Calculated properties

ScCoIrAl (F-43m)
functional: DFT-r2SCAN
absorption of a small sphere in water (400 to 700 nm): 18 μm²/μm³
absorption of a small sphere in water (700 to 1350 nm): 4.4 μm²/μm³